Simulation summary

r2SCAN meta-GGA predicts that BiAsO4 in P21/m has a cell volume of 178.3 Å³ and a number of atoms in the cell of 12.
EAM (force field) gives AgCu2Al in Pm a cell volume (8 atoms) of 117.4 Å³ and a volume per atom of 14.68 Å³.
r2SCAN+rVV10 gives MoSe2 in Pnnm a cell volume (Z = 2) of 114.8 Å³ and a volume per atom of 19.13 Å³.
GFN1-xTB (tight binding) predicts that ordered Ge0.75Si0.25 in R3m has a cell volume (hexagonal axes) of 284.8 Å³, a number of atoms in the cell of 12 and a volume per atom of 23.73 Å³.
HSE06 hybrid DFT predicts that IrCu4Al5 in P4/m has a cell volume of 132.1 Å³ and a number of atoms in the cell of 10.
r2SCAN+U+rVV10 predicts that Co4(HPO2Cl)(H2PO2)3Cl4·4H2O in P1 has a cell volume of 486.0 Å³ and a number of atoms in the cell of 40.
PET-OMat-S (machine-learned potential) gives Au2Pb3 in P63/mmc a cell volume (10 atoms) of 279.4 Å³.
HSE06 hybrid DFT predicts that ZnIn2Se4 in I-4 has a cell volume (14 atoms) of 388.4 Å³ and a volume per atom of 27.74 Å³.
PET-OMAD-S (machine-learned potential) predicts that Zr2InAl in P4/mmm has a cell volume of 79.89 Å³, a number of formula units Z of 1 and a volume per atom of 19.97 Å³.
DFT (PBEsol) gives SrCa2TeO6 in R-3 a cell volume (hexagonal axes, Z = 3) of 425.5 Å³.
SevenNet-l3i5 (machine-learned potential) gives InGaO3 in R32 a cell volume (hexagonal axes) of 349.4 Å³ and a number of formula units Z of 6.
r2SCANh gives Mg16Sn15GeO48 in R3 a cell volume (hexagonal axes) of 2659 Å³ and a number of formula units Z of 3.
HSE06 hybrid DFT gives ilmenite MgSnO3 a cell volume (hexagonal axes) of 337.5 Å³ and a number of formula units Z of 6.
DFT (PBEsol) gives ZnZrSb2 in R3m a cell volume (hexagonal axes) of 374.1 Å³ and a number of atoms in the cell of 12.
DFT (PBEsol) gives Ga2CS in R3m a cell volume (hexagonal axes, 12 atoms) of 195.2 Å³.
DFT (PBE) predicts that Sc7As3 in P63mc has a cell volume (Z = 2) of 421.6 Å³.